r2SCAN with HSE06 band edges predicts that a F$_\text{i}$ center in BaHfF$_6$ (barium hexafluorohafnate) (Cmme, No. 67) has a zero-phonon line for electron capture in charge state 0 of 7.09 eV, a lattice relaxation energy for electron capture by the 0 charge state of 2.59 eV, an average vibrational quantum for electron capture by a centre of charge 0 of 53 meV, a lower bound on the Huang–Rhys factor S for electron capture in charge state 0 of 48.7, a classical barrier height E$_b$ for radiationless electron capture at defect charge 0 of 1.96 eV and a peak photon energy emitted if electron capture by the 0 charge state is radiative of 4.50 eV.
r2SCAN predicts that W$_2$NiB$_2$ (Immm, No. 71) has an electric field gradient V$_{zz}$ at B of 0.51 ×10²¹ V/m², an EFG asymmetry (B) of 0.59, a modulus of the boron nuclear quadrupole coupling e²Qq/h of 0.499 MHz and a highest ν$_{NQR}$(B) of 0.264 MHz.
r2SCAN gives Ta$_6$CoSn$_2$ (P$\bar{6}$2m, No. 189) a Ta–Co nearest-neighbor distance of 2.47 Å and a Ta–Sn nearest-neighbor distance of 2.86 Å.
r2SCAN gives LaNiIn$_3$ (Pnma, No. 62) an electric field gradient V$_{zz}$ at La of -7.10 ×10²¹ V/m², an EFG asymmetry (La) of 0.88, a modulus of the lanthanum nuclear quadrupole coupling e²Qq/h of 35.3 MHz, a highest ν$_{NQR}$(La) of 6.95 MHz, an electric field gradient V$_{zz}$ at Ni of -1.37 ×10²¹ V/m² and an EFG asymmetry (Ni) of 0.51.
r2SCAN predicts that Ca$_3$CuSn$_3$ (C2/m, No. 12) has a Cu 3d electron count per atom (filled states) of 9.8, a copper 3d band centre (filled states only, Fermi level at zero) of -2.97 eV, a Sn 5s electron count per atom (filled states) of 1.6, a tin 5s band centre (filled states only, Fermi level at zero) of -7.36 eV, a Sn 5p electron count per atom (filled states) of 3.7 and a tin 5p band centre (filled states only, Fermi level at zero) of -2.12 eV.
r2SCAN gives CaYZn2 (Fm-3m) a shear modulus of elasticity of 34.3 GPa, an E of 84.2 GPa, a Poisson's ratio (μ) of 0.23, a density of 4.66 g cm⁻³, a K of 51.5 GPa and an A$_U$ of 0.55.
LDA gives BiInK₂I₆ (#146) a harmonic average of the effective mass of holes over crystal directions of 0.146 mₑ.
r2SCAN+rVV10 predicts that La$_4$Ac$_2$CuW$_2$O$_{13}$Cl$_5$ (P$\bar{1}$, No. 2) has a calculated electronic band gap of 2.16 eV.